DFT results

With DFT (r2SCAN), we obtain for cubic ZnO (zinc(II) oxide) (space group No. 216) (temperature: 300, grain: 20) a c-axis lattice thermal conductivity at 300 K from the Boltzmann transport equation with r2SCAN of 53.00 W/(m·K). As measured, ZnO (P63mc) has a thermal conductivity of 54 W/(m K) (single crystal, along c, 300 K).